DFT results

r2SCAN+rVV10 gives monolayer SnS on TaS2 a work of adhesion W_adh for rigid separation of 0.443 J/m2, an interfacial spacing of 2.929 Å, a work function Φ of the contact of 6.107 eV and a vacuum level change (sheet-covered minus bare surface) of -1.128 eV. r2SCAN+rVV10 predicts that the Mg (0001)/1L GaSe junction has a work of adhesion W_adh for rigid separation of 0.218 J/m2, an interfacial spacing of 3.575 Å, a work function Φ of the contact of 3.893 eV and a vacuum level change (sheet-covered minus bare surface) of 0.022 eV. r2SCAN+rVV10 predicts that monolayer MoS2 on Mg(0001) has a work of adhesion W_adh for rigid separation of 0.646 J/m2, an interfacial spacing of 2.65 Å, a work function Φ of the contact of 3.95 eV and a vacuum level change (sheet-covered minus bare surface) of 0.702 eV. r2SCAN+rVV10 gives the CoSi₂ (110)/1L HfS₂ junction a work of adhesion W_adh for rigid separation of 0.537 J/m2, an interfacial spacing of 2.786 Å, a work function Φ of the contact of 5.054 eV and a vacuum level change (sheet-covered minus bare surface) of 0.116 eV. r2SCAN+rVV10 gives the AuAl₂ (111)/1L MoSSe (Se side down) junction a work of adhesion W_adh for rigid separation of 0.592 J/m2, an interfacial spacing of 2.614 Å and a work function Φ of the contact of 4.449 eV. r2SCAN+rVV10 gives the W (110)/1L α-In₂Se₃ (octahedral In down) junction (remark: the sheet didn't stay whole) a work of adhesion W_adh for rigid separation of 5.135 J/m2, an interfacial spacing of 1.966 Å, a work function Φ of the contact of 4.993 eV and a vacuum level change (sheet-covered minus bare surface) of -0.732 eV. r2SCAN+rVV10 gives monolayer GaTe on Al(100) a work of adhesion W_adh for rigid separation of 0.296 J/m2, an interfacial spacing of 3.513 Å, a work function Φ of the contact of 4.401 eV and a vacuum level change (sheet-covered minus bare surface) of -0.116 eV. r2SCAN+rVV10 predicts that the ZrN (100)/1L HfS₂ junction has a work of adhesion W_adh for rigid separation of 1.77 J/m2, an interfacial spacing of 2.68 Å, a work function Φ of the contact of 2.15 eV and a vacuum level change (sheet-covered minus bare surface) of 2.83 eV. r2SCAN+rVV10 predicts that the PdBi₂/1L WSe₂ junction has a work of adhesion W_adh for rigid separation of 0.344 J/m2, an interfacial spacing of 3.57 Å, a work function Φ of the contact of 3.82 eV and a vacuum level change (sheet-covered minus bare surface) of 0.231 eV. r2SCAN+rVV10 predicts that the As (0001)/1L PtS₂ junction has a work of adhesion W_adh for rigid separation of 0.262 J/m2, an interfacial spacing of 3.29 Å, a work function Φ of the contact of 4.26 eV and a vacuum level change (sheet-covered minus bare surface) of 0.485 eV. r2SCAN+rVV10 gives the W (100)/1L PtTe₂ junction (remark: the sheet didn't stay whole) a work of adhesion W_adh for rigid separation of 3.12 J/m2, an interfacial spacing of 2.16 Å, a work function Φ of the contact of 4.20 eV and a vacuum level change (sheet-covered minus bare surface) of 0.497 eV. r2SCAN+rVV10 gives the W (100)/1L WSe₂ junction a work of adhesion W_adh for rigid separation of 1.656 J/m2, an interfacial spacing of 2.39 Å, a work function Φ of the contact of 4.208 eV and a vacuum level change (sheet-covered minus bare surface) of -0.087 eV. r2SCAN+rVV10 predicts that the IrO₂ (110)/1L HfS₂ junction has a work of adhesion W_adh for rigid separation of 0.381 J/m2, an interfacial spacing of 2.31 Å, a work function Φ of the contact of 6.01 eV and a vacuum level change (sheet-covered minus bare surface) of -0.166 eV. r2SCAN+rVV10 gives the TiN (110)/1L BiOBr junction (remark: the sheet didn't stay whole) a work of adhesion W_adh for rigid separation of 1.09 J/m2, an interfacial spacing of 2.53 Å, a work function Φ of the contact of 3.08 eV and a vacuum level change (sheet-covered minus bare surface) of 1.08 eV. r2SCAN+rVV10 gives the Ti₂CCl₂/1L PtTe₂ junction a work of adhesion W_adh for rigid separation of 0.228 J/m2, an interfacial spacing of 3.589 Å, a work function Φ of the contact of 4.787 eV and a vacuum level change (sheet-covered minus bare surface) of 0.034 eV. r2SCAN+rVV10 predicts that the TiN (100)/1L Bi₂Te₃ junction has a work of adhesion W_adh for rigid separation of 0.640 J/m2, an interfacial spacing of 3.078 Å, a work function Φ of the contact of 2.877 eV and a vacuum level change (sheet-covered minus bare surface) of 1.197 eV.